Computed values

compound & space group & system & method & difference between the lowest direct and fundamental band gaps (E_dir − E_g) from G₀W₀ on top of HSE06 [eV] \\
\hline
tetragonal LaYScAlO6 & #77 & start: HSE06 & G0W0 from HSE06 & 0.00 \\